DFT results

We ran PET-OMat-S (machine-learned potential) on CuPt-type In0.5Ga0.5As and found that its unit cell volume (hexagonal axes, 12 atoms) is 321.4 Å³.